AlNO₄ in P2₁, no. 4 was studied in MACE-MPA-0 (machine-learned potential), where its volume of the unit cell (Z = 2) equals 140.1 Å³.
Within DFT-LDA, In2GaAl2Sb5 in I-4m2 is found to have a volume of the unit cell of 606.1 Å³ and a number of atoms in the cell of 20.
Within DFT (PBE), AlIn₃As₂Sb₂ in Cm, no. 8 is found to have a unit cell volume of 498.2 Å³ and a number of atoms in the cell of 16.
Al₁₀MoW in P312, no. 149 was studied in DFT (PBE), where its volume of the unit cell equals 185.7 Å³ and its number of formula units Z equals 1.
NaCaLuH6 in P-6 was studied in r2SCAN meta-GGA, where its volume of the unit cell (9 atoms) equals 96.80 Å³ and its volume per atom equals 10.76 Å³.
B2 AgCl was studied in r2SCAN meta-GGA, where its volume of the unit cell equals 39.12 Å³ and its number of atoms in the cell equals 2.
Within r²SCAN+rVV10, RbAlSb2 in Cc is found to have a unit cell volume of 1131 Å³ and a number of atoms in the cell of 32.
Within SevenNet-l3i5 (machine-learned potential), Zn2GaIn3O8 in Cm is found to have a conventional cell volume of 359.7 Å³, a number of formula units Z of 2 and a volume per atom of 12.85 Å³.
zinc-blende FeN was studied in r2SCAN meta-GGA, where its volume of the conventional unit cell (8 atoms) equals 73.78 Å³.
GeO2 in C2/m was studied in DFT (PBEsol), where its unit-cell volume equals 178.2 Å³ and its number of formula units Z equals 6.
AlTaP2Cl2 in P2/m was studied in DFT (PBE), where its unit cell volume (6 atoms) equals 117.5 Å³ and its volume per atom equals 19.58 Å³.
NaUS2 in R-3m was studied in DFT (PBE), where its unit-cell volume (hexagonal axes, 12 atoms) equals 274.2 Å³ and its volume per atom equals 22.85 Å³.
Ni₂CuO₃ in C2/m, no. 12 was studied in r²SCAN+U, where its cell volume V equals 112.9 Å³ and its number of atoms in the cell equals 12.
wurtzite BP was studied in GFN1-xTB (tight binding), where its conventional cell volume (4 atoms) equals 47.93 Å³ and its volume per atom equals 11.98 Å³.
Hf₃Se₂ in I4/mmm, no. 139 was studied in HSE06+D3(BJ), where its volume of the conventional unit cell (10 atoms) equals 197.3 Å³.
C₁₄H₁₆FN₅O₃ in P-1, no. 2 was studied in r²SCAN+rVV10, where its volume of the conventional unit cell equals 672.4 Å³ and its number of formula units Z equals 2.